orthorhombic BaPd2P (space group Cmmm, orthorhombic) by DFT-r2SCAN => energy above the convex hull 101 meV atom⁻¹, energy of cohesion 4.24 eV per atom, total DOS at the Fermi energy 0.27 per eV per atom, bare Sommerfeld coefficient 2.60 mJ/(mol K²), D_calc 7.43 g cm⁻³
bulk Ag3Sb by DFT-r2SCAN => relative formation volume -6.73 %, heat of formation (ΔH_form) 16.92 kJ/mol, energy relative to competing phases 16.8 kJ/mol